DFT results

formula; theory; conventional cell volume (2 atoms) [Å³]
B2 VRu; GGA-PBEsol; 26.22